{"compound": "iodosyl sulfate", "space_group": "No. 15", "method": "HSE06", "calculated energy band gap of an isolated layer [eV]": 3.40}
{"compound": "Ba2PdAl3", "space_group": "No. 194", "method": "r2SCAN", "CIELAB lightness L*": 75, "CIELAB a* (+ red, − green)": 1, "b* coordinate in CIELAB colour space": -6, "CIE 1976 a,b chroma": 6}
{"compound": "YNi4Ga6", "space_group": "No. 187", "method": "r2SCAN", "CIELAB lightness L*": 80, "CIELAB a* (+ red, − green)": 1, "b* coordinate in CIELAB colour space": 9, "CIE 1976 a,b chroma": 9}
{"compound": "SiSe2O6", "space_group": "No. 14", "method": "r2SCAN+D3(BJ)", "formation energy from the elements [eV/atom]": -1.49}
{"compound": "Ca2SF2", "space_group": "No. 164", "method": "r2SCAN + SOC", "spin-orbit-induced spin splitting in the valence band [meV]": 0.00, "linear spin-splitting coefficient for holes [eV Å]": 0.00, "spin splitting Δ_CB [meV]": 0.00, "coefficient α of the linear-in-k spin splitting in the conduction band [eV Å]": 0.00}
{"compound": "Hf5N2 (100)", "space_group": "No. 15", "system": "outermost layer Hf, subsurface N", "method": "r2SCAN", "outward relaxation of surface Hf atoms relative to the slab center [Å]": -0.24}
{"compound": "SrCo3(CO3)4", "space_group": "No. 146", "system": "T = 600 K", "method": "r2SCAN+U", "volumetric heat capacity at constant volume [MJ/(m³ K)]": 3.22}
{"compound": "YTaPd6", "space_group": "No. 123", "method": "r2SCAN", "ρλ along the worst axis [×10⁻¹⁶ Ω m²]": 65.5}